First-principles data

Sc$_4$Mg$_3$Co$_2$ in #10 was studied in DFT-r2SCAN, where its volume equals 20.5 Å³/atom.

Within DFT-r2SCAN, ZrAuIn$_2$ in #123 is found to have an interband ε2 (3 eV) of 17 and an interband ε2 (5 eV) of 11.

Rh4Zn2GaSn in P4/mmm was studied in DFT-r2SCAN, where its field gradient Vzz (Rh) equals -0.86 ×10²¹ V/m², its field gradient's asymmetry (Rh) equals 0.62, its field gradient Vzz (Ga) equals -0.22 ×10²¹ V/m², its field gradient's asymmetry (Ga) equals 0.00, its quadrupole coupling size (Ga) equals 0.926 MHz and its highest NQR line (Ga) equals 0.463 MHz.

Within r2SCAN+D4, ordered CsK$_{1.5}$Na$_{0.5}$H$_2$Cl in #5 is found to have an energy of formation of -0.91 eV/atom.

Within DFT-r2SCAN, Ca$_3$Zn$_8$Ga$_3$ in #71 is found to have a plasma frequency of 4.68 eV, a rms Fermi velocity of 6.58 ×10⁵ m/s, a resistivity times mean free path of 16.0 ×10⁻¹⁶ Ω m², a lowest plasma frequency of 4.05 eV, a highest plasma frequency of 5.70 eV and a resistivity times mean free path along best axis of 11.1 ×10⁻¹⁶ Ω m².

AgAlCr4Se8 in F-43m was studied in r2SCAN and HSE06, where its largest shear thickness coupling k2 equals 0.3 %, its largest clamped film e31f equals 0.12 C/m² and its largest harvesting figure equals 0.14 GPa.

Within DFT-r2SCAN, BaAg$_3$Cd$_2$(30-31) surface in #191 is found to have a work function of 3.23 eV.

a hexagonal InGaO$_3$(11-20)/tetragonal InGaP$_2$(100) [zincblende (110)] junction was studied in r2SCAN+rVV10, where its work of separation equals 1.15 J/m², its shortest distance across equals 2.05 Å and its interface dipole equals -0.80 eV.